Calculated properties

| Formula | Symmetry | Case | Theory | Remark | Calculated E_g [eV] |
|---|---|---|---|---|---|
| orthorhombic AuO₄Ta | Cmmm | - | DFT (r2SCAN) | - | 1.25 |
| monoclinic Ac₂As₆Ba₃U | C2/m | - | r2SCAN+rVV10 | - | 0.65 |
| NiIr2 | Immm | - | hybrid DFT (HSE06) | - | 0.00 |
| rhombohedral O₈PbS₂Zn | R3̄ | - | hybrid DFT (HSE06) | - | 6.06 |
| rhombohedral BeO₁₂W₆ | R3̄ | - | hybrid DFT (HSE06) | - | 2.77 |
| filled beta-Mn-type Mo₃NPd₂ | - | - | DFT (r2SCAN) | - | 0.00 |
| GdSeF | P4/nmm | on the lattice of GdSF | hybrid DFT (HSE06) | - | 1.23 |
| trigonal Ge₂La₆MnS₁₄ | P3 | - | hybrid DFT (HSE06) | - | 2.55 |
| triclinic C₁₀H₁₀O₄ | P1̄ | - | hybrid DFT (HSE06) | - | 5.97 |
| HfPtSe4 | C2/m | - | vdW-DF-cx | - | 0.00 |
| orthorhombic InPt₂Zn | Pmm2 | -0.5% biaxial strain parallel to (010) | DFT (r2SCAN) | - | 0.00 |
| orthorhombic ClHoO₃Se | Pnma | - | hybrid DFT (HSE06) | 4f levels left out | 6.03 |